crystal, symmetry, case, method, remark, result
TaNbP2, C2, "neutral Nb vacancy (site 2 of 2), 36-atom cell", GAM, -, calculated E_LUMO − E_HOMO 0.000 eV
rhombohedral Pb2Sn2SeTe3, "R-3m, #166", "H_{i}[0] defect, 32-atom cell", r2SCAN+rVV10, -, calculated E_LUMO − E_HOMO 0.000 eV
CsSrN9, C2/c, "C substituting for N (site 2 of 5), 1 in 36", HISS, -, calculated E_LUMO − E_HOMO 2.947 eV; net magnetic moment of the simulation cell (spin only) 1 Bohr magnetons; largest local spin magnetic moment μ_spin 0.314 Bohr magnetons
orthorhombic RbAgO2, "Pmmm, #47", "F_{O} defect, 1 in 16", PBEsol, -, calculated E_LUMO − E_HOMO 0.113 eV
trigonal Zr2Pt3S5Se5, "P3m1, #156", "Se_{i}[0] defect, 45-atom cell", optB88-vdW, -, calculated E_LUMO − E_HOMO 0.093 eV
rhombohedral MnCr2GeS6, "R3, #146", -, LDA, "doubtful: the moment doesn't fit the electron count, so bands are partly filled on this k-mesh", calculated E_LUMO − E_HOMO 0.000 eV
orthorhombic Si2GeSn, "Ama2, #40", "P_{Ge} defect, 1 in 8", MS-B86bl, -, calculated E_LUMO − E_HOMO 0.000 eV
orthorhombic In7N2PAs4, "Imm2, #44", "Sn_{In} defect (site 1 of 7), 14.3% Sn", HSE06, -, calculated E_LUMO − E_HOMO 0.000 eV
In2Ga4As5Sb, Pm, "neutral As vacancy (site 2 of 5), 48-atom cell", HSE06, doubtful, calculated E_LUMO − E_HOMO 0.000 eV
chalcopyrite AgGaSe2, -, "Pd_{Ag} defect, 1 in 10", LDA, "doubtful: the moment doesn't fit the electron count, so bands are partly filled on this k-mesh", calculated E_LUMO − E_HOMO 0.000 eV
rhombohedral C, "R-3m, #166", "S_{C} defect (site 1 of 2), 3.57% S", r2SCAN+rVV10, -, calculated E_LUMO − E_HOMO 0.047 eV
trigonal In2Ga5AlP8, "P3m1, #156", "Vac_{P}[0] defect (site 6 of 8), 48-atom cell", HSE06, -, calculated E_LUMO − E_HOMO 0.000 eV; largest local spin magnetic moment μ_spin 0.116 Bohr magnetons
monoclinic Cd2Hg2SeTe3, "Pm, #6", "Mn_{Cd} defect (next to 1 Se and 3 Te), 1 in 8", HSEsol, -, calculated E_LUMO − E_HOMO 0.155 eV; net magnetic moment of the simulation cell (spin only) 5 Bohr magnetons; largest local spin magnetic moment μ_spin 4.522 Bohr magnetons
rhombohedral Cs4BeP2, "R-3m, #166", "Vac_{Be}[0] defect, 28-atom cell", DD-RSH-CAM, -, calculated E_LUMO − E_HOMO 1.363 eV